DFT results

Task: estimate the DFT-r2SCAN result for NdCuIn [P-62m].
Answer: absorption of a small sphere in water (400 to 700 nm) 14 μm²/μm³ and absorption of a small sphere in water (700 to 1350 nm) 5.3 μm²/μm³

Task: estimate the r2SCAN+rVV10 result for Tl5Mg3Br12 [P-62m, No. 189].
Answer: absorption of a small sphere in water (400 to 700 nm) 1.1 μm²/μm³ and absorption of a small sphere in water (700 to 1350 nm) 4.1 μm²/μm³

Task: estimate the DFT-r2SCAN result for Y3Pd4 [R-3, No. 148].
Answer: absorption of a small sphere in water (400 to 700 nm) 21 μm²/μm³ and absorption of a small sphere in water (700 to 1350 nm) 5.7 μm²/μm³

Q: What does DFT-r2SCAN give for Ca2Cu3Al5 [Ibam, No. 72]?
A: The absorption of a small sphere in water (400 to 700 nm) is 23 μm²/μm³ and the absorption of a small sphere in water (700 to 1350 nm) is 4.6 μm²/μm³.

Q: What does DFT-r2SCAN give for NbBe12 [I4/mmm, No. 139]?
A: The absorption of a small sphere in water (400 to 700 nm) is 15 μm²/μm³ and the absorption of a small sphere in water (700 to 1350 nm) is 5.5 μm²/μm³.

Task: estimate the DFT-r2SCAN result for V6PtGe [Pm-3].
Answer: absorption of a small sphere in water (400 to 700 nm) 11 μm²/μm³ and absorption of a small sphere in water (700 to 1350 nm) 2.7 μm²/μm³

Q: What does DFT-r2SCAN give for Sr2PdCuAs4 [Amm2, No. 38]?
A: The absorption of a small sphere in water (400 to 700 nm) is 24 μm²/μm³ and the absorption of a small sphere in water (700 to 1350 nm) is 6.9 μm²/μm³.

Task: estimate the DFT-r2SCAN result for YScMg6 [P4/mmm].
Answer: absorption of a small sphere in water (400 to 700 nm) 19 μm²/μm³ and absorption of a small sphere in water (700 to 1350 nm) 4.8 μm²/μm³

Q: What does DFT-r2SCAN give for TiPdSb [F-43m, No. 216]?
A: The absorption of a small sphere in water (400 to 700 nm) is 8.5 μm²/μm³ and the absorption of a small sphere in water (700 to 1350 nm) is 3.2 μm²/μm³.

Task: estimate the DFT-r2SCAN result for Sr4AlSn3 [Pmm2].
Answer: absorption of a small sphere in water (400 to 700 nm) 13 μm²/μm³ and absorption of a small sphere in water (700 to 1350 nm) 5.3 μm²/μm³

Task: estimate the DFT-r2SCAN result for Zr3PdPt2Zn2In [Amm2, No. 38].
Answer: absorption of a small sphere in water (400 to 700 nm) 14 μm²/μm³ and absorption of a small sphere in water (700 to 1350 nm) 5.0 μm²/μm³

Q: What does DFT-r2SCAN give for Y2Pt4AlSn3 [P-4m2, No. 115]?
A: The absorption of a small sphere in water (400 to 700 nm) is 21 μm²/μm³ and the absorption of a small sphere in water (700 to 1350 nm) is 7.6 μm²/μm³.

Q: What does DFT-r2SCAN give for Ti5Mo4Zn [P4/mmm, No. 123]?
A: The absorption of a small sphere in water (400 to 700 nm) is 13 μm²/μm³ and the absorption of a small sphere in water (700 to 1350 nm) is 4.9 μm²/μm³.

Q: What does DFT-r2SCAN give for TaW2Mo [Imm2, No. 44]?
A: The absorption of a small sphere in water (400 to 700 nm) is 11 μm²/μm³ and the absorption of a small sphere in water (700 to 1350 nm) is 4.1 μm²/μm³.

Task: estimate the r2SCAN+rVV10 result for LaPtBi2 [P4/nmm, No. 129].
Answer: absorption of a small sphere in water (400 to 700 nm) 19 μm²/μm³ and absorption of a small sphere in water (700 to 1350 nm) 6.3 μm²/μm³

Task: estimate the DFT-r2SCAN result for V6CrCo [Pm-3, No. 200].
Answer: absorption of a small sphere in water (400 to 700 nm) 10 μm²/μm³ and absorption of a small sphere in water (700 to 1350 nm) 2.6 μm²/μm³

Task: estimate the DFT-r2SCAN result for TaNiIrAl [F-43m, No. 216].
Answer: absorption of a small sphere in water (400 to 700 nm) 9.9 μm²/μm³ and absorption of a small sphere in water (700 to 1350 nm) 3.0 μm²/μm³

Task: estimate the DFT-r2SCAN result for La2NiPtN [P4/mmm, No. 123].
Answer: absorption of a small sphere in water (400 to 700 nm) 19 μm²/μm³ and absorption of a small sphere in water (700 to 1350 nm) 8.0 μm²/μm³

Task: estimate the DFT-r2SCAN result for Y2ZnSe [Cmcm, No. 63].
Answer: absorption of a small sphere in water (400 to 700 nm) 32 μm²/μm³ and absorption of a small sphere in water (700 to 1350 nm) 7.4 μm²/μm³

Q: What does DFT-r2SCAN give for CaCu9Cd2 [P4/mbm, No. 127]?
A: The absorption of a small sphere in water (400 to 700 nm) is 22 μm²/μm³ and the absorption of a small sphere in water (700 to 1350 nm) is 2.1 μm²/μm³.

Q: What does DFT-r2SCAN give for Y2Ir3Al [R-3m, No. 166]?
A: The absorption of a small sphere in water (400 to 700 nm) is 14 μm²/μm³ and the absorption of a small sphere in water (700 to 1350 nm) is 4.9 μm²/μm³.

Q: What does DFT-r2SCAN give for Hf2AlN [R-3m, No. 166]?
A: The absorption of a small sphere in water (400 to 700 nm) is 13 μm²/μm³ and the absorption of a small sphere in water (700 to 1350 nm) is 5.5 μm²/μm³.

Q: What does DFT-r2SCAN give for Au8ZnGe2 [C2/m, No. 12]?
A: The absorption of a small sphere in water (400 to 700 nm) is 17 μm²/μm³ and the absorption of a small sphere in water (700 to 1350 nm) is 2.7 μm²/μm³.

Q: What does DFT-r2SCAN give for LaYMgGa [F-43m]?
A: The absorption of a small sphere in water (400 to 700 nm) is 13 μm²/μm³ and the absorption of a small sphere in water (700 to 1350 nm) is 4.1 μm²/μm³.